formula	symmetry	system	functional	result
Sc2InO	P63/mmc	temperature: 300	r2SCAN	4-phonon to total scattering rate ratio for heat-carrying modes (phonon BTE, r2SCAN, 300 K) 9.7 %; MFP below which phonons contribute 50% of κ_lat at room temperature (r²SCAN, BTE) 22.9 nm; κL(isotopically pure)/κL(natural) − 1 (r2SCAN, 300 K) 0.19 %
trigonal NiAsO3	P-31m, trigonal	temperature: 300	r2SCAN	4-phonon to total scattering rate ratio for heat-carrying modes (phonon BTE, r2SCAN, 300 K) 3.0 %; MFP below which phonons contribute 50% of κ_lat at room temperature (r²SCAN, BTE) 87.1 nm